First-principles data

| Compound | Symmetry | Theory | Result |
|---|---|---|---|
| Ba-Ga-Sn compound Ba2GaSn | P2_1/m, monoclinic | r2SCAN | 5p orbital population per Ba atom (occupied states) 6.0; band center ε_5p − E_VBM of occupied Ba states -14.05 eV; 4s orbital population per Ga atom (occupied states) 1.5; band center ε_4s − E_VBM of occupied Ga states -5.57 eV; 4p orbital population per Ga atom (occupied states) 2.7; band center ε_4p − E_VBM of occupied Ga states -1.45 eV |
| scandium iridium germanide (ScIr4Ge2) | P4_2/mnm, tetragonal | r2SCAN | 4p orbital population per Ge atom (occupied states) 2.9; DOS-weighted average of E − EF over occupied Ge 4p states -4.90 eV |
| UCsO3F | P2_1/m, monoclinic | r2SCAN | 2p orbital population per O atom (occupied states) 4.5; band center ε_2p − E_VBM of occupied O states -2.28 eV; 2p orbital population per F atom (occupied states) 5.6; band center ε_2p − E_VBM of occupied F states -3.11 eV |
| Y-Cu compound YCu2 | Imma, orthorhombic | r2SCAN | 4d orbital population per Y atom (occupied states) 2.3; DOS-weighted average of E − EF over occupied Y 4d states -2.35 eV; 3d orbital population per Cu atom (occupied states) 9.7; DOS-weighted average of E − EF over occupied Cu 3d states -3.23 eV |
| tantalum cobalt phosphide (Ta2Co3P) | P6_3/mmc, hexagonal | r2SCAN | 5d orbital population per Ta atom (occupied states) 4.1; DOS-weighted average of E − EF over occupied Ta 5d states -3.01 eV; 3d orbital population per Co atom (occupied states) 7.9; DOS-weighted average of E − EF over occupied Co 3d states -2.26 eV; 3p orbital population per P atom (occupied states) 3.7; DOS-weighted average of E − EF over occupied P 3p states -5.92 eV |
| Sr2PdInO6 | P21/c | r2SCAN | 4d orbital population per Pd atom (occupied states) 7.7; DOS-weighted average of E − EF over occupied Pd 4d states -4.04 eV; 5s orbital population per In atom (occupied states) 0.5; DOS-weighted average of E − EF over occupied In 5s states -5.50 eV; 5p orbital population per In atom (occupied states) 0.7; DOS-weighted average of E − EF over occupied In 5p states -3.36 eV |
| MgPd6Au2 | C2/m | r2SCAN | 4d orbital population per Pd atom (occupied states) 9.4; DOS-weighted average of E − EF over occupied Pd 4d states -2.26 eV; 5d orbital population per Au atom (occupied states) 9.7; DOS-weighted average of E − EF over occupied Au 5d states -4.16 eV |
| La4RhIrAu2 | P2/m | r2SCAN | 5d orbital population per Ir atom (occupied states) 8.1; DOS-weighted average of E − EF over occupied Ir 5d states -2.54 eV; 5d orbital population per Au atom (occupied states) 9.6; DOS-weighted average of E − EF over occupied Au 5d states -4.94 eV |
| Pt2AuAl | P4/mmm | r2SCAN | 5d orbital population per Pt atom (occupied states) 9.1; DOS-weighted average of E − EF over occupied Pt 5d states -3.60 eV; 5d orbital population per Au atom (occupied states) 9.7; DOS-weighted average of E − EF over occupied Au 5d states -4.08 eV; 3p orbital population per Al atom (occupied states) 2.2; DOS-weighted average of E − EF over occupied Al 3p states -5.24 eV |
| yttrium bismuth sulfide (Y3BiS6) | R-3, rhombohedral | r²SCAN+rVV10 | 4d orbital population per Y atom (occupied states) 1.7; 6s orbital population per Bi atom (occupied states) 2.0; band center ε_6s − E_VBM of occupied Bi states -9.73 eV; 6p orbital population per Bi atom (occupied states) 2.1; 3p orbital population per S atom (occupied states) 4.8; band center ε_3p − E_VBM of occupied S states -2.32 eV |
| Ga2Na2GeS6 | Fdd2, orthorhombic | r2SCAN | 3p orbital population per S atom (occupied states) 4.7; band center ε_3p − E_VBM of occupied S states -1.82 eV |
| Mn-Fe-Co compound Mn5FeCo4 | P4/mmm, tetragonal | r2SCAN | 3d orbital population per Mn atom (occupied states) 5.7; DOS-weighted average of E − EF over occupied Mn 3d states -2.32 eV; 3d orbital population per Fe atom (occupied states) 6.6; DOS-weighted average of E − EF over occupied Fe 3d states -3.35 eV; 3d orbital population per Co atom (occupied states) 7.9; DOS-weighted average of E − EF over occupied Co 3d states -1.85 eV |